First-principles data

Task: estimate the HSE06 result for trigonal calcium sulfhydrate (Ca(SH)2) in P-3m1, trigonal.
Answer: computed energy band gap 4.68 eV

Task: estimate the LDA result for InGa3As2SbP in Pm.
Answer: cell volume per atom 24.3 Å^3/atom

Task: estimate the HSE06 result for Fe replacing Nb (Fe_Nb) in rhombohedral lithium metaniobate in R3c, rhombohedral (remark: further charges may be stable).
Answer: (3−/4−) defect level above the top of the valence band 4.79 eV and (3−/4−) defect level below the bottom of the conduction band 0.33 eV

Q: What does r2SCAN+rVV10 give for triclinic Bi24PdTe23Se24 in P1, triclinic?
A: The magnetic moment per atom is 0.00 Bohr magnetons per atom.

Task: estimate the r²SCAN result for tetragonal K3AmF8 in I4/mmm, tetragonal.
Answer: fluorine electric field gradient (V_zz) 9.31 ×10²¹ V/m² and η of the EFG at F 0.04

Q: What does r2SCAN+rVV10 give for triclinic Ba(NH3)2Se2 in P-1, triclinic?
A: The N quadrupolar coupling constant C_Q (absolute value) is 3.65 MHz, the highest N NQR frequency is 2.74 MHz, the selenium electric field gradient (V_zz) is 59.1 ×10²¹ V/m² and the η of the EFG at Se is 0.00.

Task: estimate the PBEsol result for tetragonal NaScTe in I4/mmm, tetragonal (remark: the magnetic order is undecided).
Answer: largest site-resolved magnetic moment 0.49 Bohr magnetons, J_s 0.00 T, Fermi-level spin polarization magnitude 0.00 % and E(lowest non-FM order) − E(FM) -1 meV per magnetic atom

Task: estimate the HSE06 result for monoclinic CuGaTeS in Cc, monoclinic.
Answer: computed energy band gap 1.69 eV

Q: What does r2SCAN with hybrid band edges give for the GaN–a-Ta0.8Ca0.2O2.2 interface (remark: a learned potential made the glass)?
A: The hole barrier height is 1.177 eV.

Task: estimate the r²SCAN result for tetragonal SrAu2Al2 in I4/mmm, tetragonal.
Answer: ħω_p (intraband, unscreened) 5.90 eV, smallest eigenvalue of the unscreened plasma frequency tensor 4.61 eV, lowest plasmon energy ħω_pl 9.09 eV, −ε_1/ε_2 at 633 nm 0.57, solar energy absorption of an opaque layer 32 % and fraction of daylight transmitted by a 10-nm-thick film 25 %

Task: estimate the r2SCAN+rVV10 result for K3CeBi3S8 in R-3m.
Answer: number of 3p electrons per potassium atom in filled states 6.0, occupied K 3p band center relative to the valence band maximum -12.93 eV, number of 5d electrons per cerium atom in filled states 2.2, number of 4f electrons per cerium atom in filled states 1.0, occupied Ce 4f band center relative to the valence band maximum -0.68 eV and number of 6s electrons per bismuth atom in filled states 2.0

Q: What does r2SCAN+rVV10 with HSE06 band edges give for P on S's site in BiS2 in C2/m (site 4i at 0.42 0 0.47, in the growth that favours it most) (remark: further charges may be stable)?
A: The energy of formation for net charge +3 with the electron chemical potential at the VBM is 0.52 eV, the energy of formation for net charge +2 with the electron chemical potential at the VBM is 1.15 eV, the energy of formation for net charge +1 with the electron chemical potential at the VBM is 1.56 eV and the energy of formation for net charge -1 with the electron chemical potential at the VBM is 2.66 eV.